{"formula": "Ru2WVO8 (ruthenium tungsten vanadium oxide)", "sg": "Cmmm", "xc": "r²SCAN", "unit cell volume [Å³]": 250.5, "number of formula units Z": 2}